Calculated properties

We ran HSE06 on Co₂SnY (space group I4/mmm) (fixed YRh₂Sn cell) and found that its net magnetic moment is 0.81 μB/atom.

When CrTe₂Tl (space group P-3m1) is calculated with r²SCAN+rVV10, the net magnetic moment is 0.00 μB/atom.